Simulation summary

MoPt2-type CrNi2 [Immm] was studied in r2SCAN + spin-orbit coupling, where its orbital moments (spins along b, Ni) equals 0.010 μB and its orbital moments (spins along a, Ni) equals 0.007 μB.

Within r2SCAN + spin-orbit coupling, LaNiRhSi2 [I-4m2] is found to have an orbital moments (spins along c, Ni) of 0.040 μB.

Nb2Cr3Ir [P63/mmc] was studied in r2SCAN + spin-orbit coupling, where its orbital moments (spins along c, Nb) equals 0.000 μB and its orbital moments (spins along [120], Nb) equals 0.002 μB.

Within r2SCAN + spin-orbit coupling, Hf3Cr2Mn7 [R-3m] is found to have an orbital moments (spins along [0.50 1 −0.21], Cr) of -0.038 μB and an orbital moments (spins along a, Cr) of -0.032 μB.

FeRuPtAl [F-43m] was studied in r2SCAN + spin-orbit coupling, where its orbital moments (spins along a, Fe) equals 0.034 μB and its orbital moments (spins along a, Pt) equals 0.066 μB.

Zr2Co3Sn [P6_3/mmc] was studied in r2SCAN + spin-orbit coupling, where its orbital moments (spins along c, Co) equals 0.071 μB and its orbital moments (spins along a, Co) equals 0.084 μB.

Within r2SCAN + spin-orbit coupling, Mn3Co4Sb [I4/mmm] is found to have an orbital moments (spins along a, Co) of 0.027 μB.

Within r2SCAN + spin-orbit coupling, FeCoP [Pnma] is found to have an orbital moments (spins along c, Co) of -0.001 μB and an orbital moments (spins along b, Co) of -0.004 μB.

Within r2SCAN + spin-orbit coupling, VFeCoIr [Pmmm] is found to have an orbital moments (spins along a, Co) of 0.075 μB.

Ni7Ir [Fm-3m] was studied in r2SCAN + spin-orbit coupling, where its orbital moments (spins along a, Ir) equals 0.100 μB.

Within r2SCAN + spin-orbit coupling, Ta2FeRu [Fm-3m] is found to have an orbital moments (spins along a, Ta) of 0.006 μB, an orbital moments (spins along a, Fe) of 0.061 μB and an orbital moments (spins along a, Ru) of 0.009 μB.

Sc4CoPd2 [R-3m] was studied in r2SCAN + spin-orbit coupling, where its orbital moments (spins along [0.50 1 0.26], Co) equals 0.044 μB.